Simulation summary

* GeMgSb<sub>2</sub> (I-42d), electron transport: r²SCAN + SOC (remark: The undoped crystal's own electrons and holes change the coefficient by 10 μV/K or more up to 10¹⁸ per cm³ at 600 K and up to 10¹⁹ at 900 K, and the second set's often at heavier doping and lower temperature too. Those values hang on the gap, and on giving electrons and holes the same relaxation time. r2SCAN usually makes a gap too narrow. HSE06 gives these bands a gap of 0.87 eV) largest ratio of power factor to scattering time at 300 K with a thermopower of at least 100 μV/K in magnitude 21 ×10¹⁰ W/(m K² s)
* Al<sub>2</sub>Pd<sub>8</sub>Ti (C2/m): r²SCAN average QTAIM charge of Ti 1.58 e, average QTAIM charge of Pd -0.68 e, average QTAIM charge of Al 1.92 e
* Ca<sub>3</sub>IrZn<sub>3</sub> (C2/m): r²SCAN Ir 5d orbital occupancy per atom 8.8, centre of gravity of the occupied Ir 5d states with respect to the Fermi energy -2.15 eV, Zn 3d orbital occupancy per atom 10, centre of gravity of the occupied Zn 3d states with respect to the Fermi energy -7.29 eV
* MgAg2SiS4 (I-42m): LDA cell volume per atom 20.4 A^3/atom